Simulation summary

r2SCAN+rVV10 with HSE06 band edges gives a H interstitial defect in HgZnSe2 [Pna21] (in the growth regime where the defect forms most readily) a defect formation energy at the valence band maximum (q = +1) of 0.64 eV, a defect formation energy at the valence band maximum (q = 0) of 1.71 eV and a defect formation energy at the valence band maximum (q = -1) of 3.55 eV.

r2SCAN with HSE06 band edges predicts that Cu-site Mg in CuNbO3 [P21/c] (in the growth regime where the defect forms most readily) (remark: further charges may be stable) has a defect formation energy at the valence band maximum (q = 0) of 1.31 eV.

r2SCAN with HSE06 band edges gives N on Se's site in Zn8Se7S [F-43m] (site 4a at 0 0 0, in the growth that favours it most) a defect formation energy at the valence band maximum (q = +1) of 3.32 eV, a defect formation energy at the valence band maximum (q = 0) of 2.71 eV and a defect formation energy at the valence band maximum (q = -1) of 2.83 eV.

r2SCAN with HSE06 band edges gives interstitial O in brownmillerite Sr2In2O5 [Ima2] (in the growth that favours it most) (remark: further charges may be stable) a defect formation energy at the valence band maximum (q = 0) of 1.74 eV, a defect formation energy at the valence band maximum (q = -1) of 2.42 eV and a defect formation energy at the valence band maximum (q = -2) of 3.43 eV.